Simulation summary

At the r²SCAN level, Al5PSb4 [I-4, no. 82] shows a unit cell volume (20 atoms) of 547.8 Å³.
According to r²SCAN, ZrPd2Zn [Fm-3m, no. 225] has a volume of the conventional unit cell (Z = 4) of 261.1 Å³.
According to SevenNet-l3i5 (machine-learned potential), cubic scandium nitride has a unit cell volume (Z = 4) of 91.77 Å³.
According to MACE-MPA-0 (machine-learned potential), MgZn3S2Se2 [R3m] has a unit cell volume (hexagonal axes, 24 atoms) of 546.7 Å³ and a volume per atom of 22.78 Å³.
At the LDA level, Li2SeO [P63mc, no. 186] shows a cell volume V (Z = 2) of 99.73 Å³.
According to r2SCAN+rVV10, LaMg2MnGaP4 [Pnma, no. 62] has a cell volume of 824.8 Å³ and a number of formula units Z of 4.
At the MS2 level, BaSrAg2P2 [P-3m1] shows a volume of the conventional unit cell of 146.7 Å³ and a number of atoms in the cell of 6.
According to PET-OMat-S (machine-learned potential), Ga13C2 [R-3m, no. 166] has a volume of the conventional unit cell (hexagonal axes, 45 atoms) of 922.4 Å³.
According to HSE06+D3(BJ), Mo3S5Te [Cm] has a unit cell volume (Z = 2) of 319.2 Å³.
At the r2SCAN+rVV10 level, Cs4BaAs2 [P42/mcm] shows a unit cell volume (14 atoms) of 593.3 Å³ and a volume per atom of 42.38 Å³.
At the GGA-PBEsol level, Mn3Co4Ge [Cmcm] (remark: doubtful: it relaxed to a cell whose proportions differ from the given one's by over 8%) shows a volume of the conventional unit cell of 358.7 Å³ and a number of atoms in the cell of 32.
According to rev-vdW-DF2, Si4C3Ge [R3m] has a unit cell volume (hexagonal axes) of 323.0 Å³ and a number of formula units Z of 3.
At the HSE level, ZnYPd2 [P4/mmm, no. 123] shows a volume of the conventional unit cell (4 atoms) of 71.59 Å³.
At the r2SCAN+rVV10 level, Ba3Pd4Bi2As2 [P-3m1, no. 164] shows a unit cell volume of 299.1 Å³, a number of atoms in the cell of 11 and a volume per atom of 27.19 Å³.
According to SevenNet-0 (machine-learned potential), HfTiO4 (hafnium titanate) [I-4m2, no. 119] has a unit cell volume of 156.1 Å³ and a number of atoms in the cell of 12.
According to rev-vdW-DF2, Bi2OS2 [P4/nmm, no. 129] has a volume of the unit cell of 219.7 Å³ and a number of formula units Z of 2.
According to r2SCAN+U, CrTi2O6 [P42/mnm, no. 136] has a unit cell volume of 182.2 Å³, a number of atoms in the cell of 18 and a volume per atom of 10.12 Å³.
At the SOGGA11 level, Ti5Si [Cmmm, no. 65] shows a cell volume (12 atoms) of 205.1 Å³.
At the r2SCAN0 level, Ba7Ca16HgBr48 [Cm, no. 8] shows a cell volume of 5289 Å³ and a number of atoms in the cell of 144.
At the r²SCAN level, RhCuGa2 [Fm-3m, no. 225] shows a unit cell volume (Z = 4) of 215.0 Å³.
At the GGA-PBEsol level, KLi2VO4 [I-42m] shows a unit-cell volume (16 atoms) of 196.5 Å³.
At the r²SCAN level, Ba2YCoO5 [P21/c, no. 14] shows a cell volume of 595.8 Å³ and a number of formula units Z of 4.
According to HSE, Sc8In2AlGa [Imm2] has a unit cell volume of 529.5 Å³, a number of atoms in the cell of 24 and a volume per atom of 22.06 Å³.
According to vdW-DF3-opt2, AgIn2 [P63/mmc, no. 194] has a unit cell volume of 136.2 Å³ and a number of atoms in the cell of 6.